Compound & Space group & Case & Functional & Remark & m$_{e}$* [mₑ] & experiment \\
\hline
ordered Ga$_{0.5}$Al$_{0.5}$N & P3m1 & - & DFT (PBEsol) & - & 0.23 & - \\
VLu$_{2}$AsO$_{8}$ & I$\bar{4}$m2 & - & DFT (PBEsol) & - & 2.10 & - \\
PbCaLi$_{2}$O$_{4}$ & I$\bar{4}$2m & - & DFT-LDA & - & 0.55 & - \\
Si2N2O & Cmc21 & +3% biaxial strain in the (100) plane & PBE+D3 & - & 0.45 & - \\
ordered GaTe$_{0.5}$Se$_{0.5}$ & P6$_{3}$mc & - & r2SCAN+D3(BJ) & doubtful & 0.14 & - \\
aluminium antimonate (AlSbO$_{4}$) & Pnc2 & - & r2SCAN meta-GGA & - & 0.34 & - \\
3C-SiC & F-43m & - & rSCAN & - & 0.29 & electron mass 0.31 m_e (zincblende) \\
CdCs$_{2}$O$_{2}$ & I4/mmm & - & r2SCAN+rVV10 & - & 0.76 & - \\
rutile germanium(IV) oxide & P4$_{2}$/mnm & at 4 GPa & DFT (PBEsol) & - & 0.24 & - \\
ordered CaI$_{1.25}$Br$_{0.75}$ & Cm & - & r2SCAN meta-GGA & - & 0.67 & - \\
AlBN2 & P-4m2 & - & DFT (PBEsol) & - & 0.41 & - \\
PbCdS$_{2}$ & P$\bar{4}$m2 & - & rev-vdW-DF2 & - & 0.36 & - \\
Al$_{3}$Ga$_{2}$YN$_{6}$ & Cm & - & DFT (PBE) & - & 0.23 & - \\
α-hexaboron monoxide & - & - & LAK & - & 0.32 & - \\
RhNaK$_{2}$F$_{6}$ & Fm$\bar{3}$m & - & SCAN & - & 1.95 & - \\
cadmium germanium nitride (CdGeN$_{2}$) & R$\bar{3}$m & - & mBJ & - & 0.16 & - \\
NaN3 & R-3m & - & r2SCAN meta-GGA & doubtful: the cell's symmetry or starting geometry may have kept it from a lower structure & 1.51 & - \\
beta-stannous sulfide & - & - & HSE06 with spin-orbit coupling where it matters & - & 0.21 & SnS (orthorhombic, Pnma): electron mass 0.45 m_e (density-of-states) \\
tungsten tetrabromide oxide (WOBr$_{4}$) & I4 & - & r2SCAN+rVV10 & - & 1.28 & - \\
ordered Ge$_{0.5}$Si$_{0.5}$C & P$\bar{4}$m2 & -1% uniaxial strain along [001] & DFT (PBEsol) & - & 0.30 & - \\
beta-cristobalite silicon(IV) oxide & I$\bar{4}$2d & - & mBJ & - & 0.65 & SiO2 (amorphous): electron mass 0.5 m_e (film, tunnelling effective mass, thermally grown thin oxide, Fowler-Nordheim tunnelling) \\
In$_{2}$Li$_{2}$SeS$_{3}$ & C2 & - & r2SCAN meta-GGA & - & 0.30 & - \\
calcium carbodiimide (CaCN$_{2}$) & R$\bar{3}$m & at 6 GPa & DFT (PBEsol) & - & 0.75 & - \\
TlK$_{3}$F$_{4}$ & Pm$\bar{3}$m & - & r2SCAN meta-GGA & - & 0.75 & - \\
3R-copper indium oxide & - & - & PBE+U & doubtful: the gap is so narrow that the bands may be inverted & 0.39 & - \\
B$_{4}$AlSbAs$_{4}$ & Cm & - & WC & doubtful & 0.52 & - \\
cubic zinc telluride & - & at 1.5 GPa & LAK & - & 0.12 & ZnTe (F-43m) at ambient pressure: electron mass 0.124 m_e (conduction band edge) \\
cubic cadmium(II) telluride & - & +0.5% biaxial strain in the (001) plane & RPBE & - & 0.07 & unstrained CdTe (F-43m): electron mass 0.096 m_e (298 K, density-of-states) \\
Hg$_{3}$AsSe$_{4}$I & P6$_{3}$mc & - & r2SCAN+rVV10 & - & 0.25 & - \\
ordered Sc$_{0.5}$Al$_{0.5}$N & P$\bar{4}$m2 & - & GLLB-SC & - & 0.70 & - \\
boron nitride (BN) & F$\bar{4}$3m & -0.5% biaxial strain in the (111) plane & DFT (PBE) & - & 0.38 & - \\
delafossite LaCuO$_{2}$ & - & - & r2SCAN meta-GGA & - & 0.75 & - \\